Calculated properties

Task: estimate the r²SCAN+rVV10 result for Rb$_2$K$_2$OCl$_2$ [I4/mmm, tetragonal].
Answer: unit cell volume 421.0 Å³ and number of formula units Z 2

Task: estimate the HISS result for Nb3Mo5 [Imm2].
Answer: unit cell volume 258.1 Å³ and number of formula units Z 2